Calculated properties

W(110) in contact with Nb2O5(111) by r2SCAN+rVV10 => interface spacing 1.40 Å
NiAl(110) in contact with ZrSiO4(100) by r2SCAN+rVV10 => interface spacing 1.88 Å